Computed values

1. Bi2HgSn2F4 [I4/mmm]: r²SCAN magnetic moment 0.00 μB/formula unit
2. intermetallic Zr₂VAl₃ [P4/mmm]: r²SCAN magnetic moment per formula unit 0.00 μB
3. Y5Zn2 [C2/c]: r²SCAN (remark: the magnetic order is undecided) magnetic moment 0.59 μB per formula unit
4. Ag2ZnCl4 [Fd-3m]: r²SCAN magnetic moment per formula unit 0.00 μB
5. SmIr₂Si₂ (samarium iridium silicide) [I4/mmm]: r²SCAN (remark: other calculations of this phase find no net moment) total spin moment 5.72 μB per formula unit
6. Li₂MgSnSe₄ (lithium magnesium tin selenide) [Pmn2₁]: r²SCAN+rVV10 magnetic moment 0.00 μB/formula unit
7. La3CuO5Cl [P4/nmm]: r²SCAN+rVV10 total magnetic moment 0.00 μB/formula unit
8. elpasolite Cs₂NaYBr₆: r²SCAN+rVV10 total magnetic moment 0.00 μB per formula unit
9. NaLaCu₂Sb₂ (sodium lanthanum copper antimonide) [P3̄m1]: r²SCAN total magnetic moment 0.00 μB per formula unit
10. CuFeS4 [P21/c]: r²SCAN net magnetic moment 0.53 μB per formula unit
11. BiCuMnGeO₆ [Pnma]: r²SCAN+U net magnetic moment 0.00 μB/formula unit
12. CuS2C2O6F6 [P-1]: PBEsol+SOC (remark: other calculations of this phase find no net moment) net moment per formula unit 1.00 μB